With PET-OMAD, harmonic, on a structure that the potential relaxed and DFT didn't, we obtain for TiN a transverse optical phonon frequency at the Γ point of 534 cm^-1.
Calculations on B2 CsBr with HSE06+D3 yield a transverse optical phonon frequency at the Γ point of 76.6 cm^-1. Measurements on it find a zone-centre TO phonon of 73 cm⁻¹ (CsCl type, infrared reflectivity oscillator fit).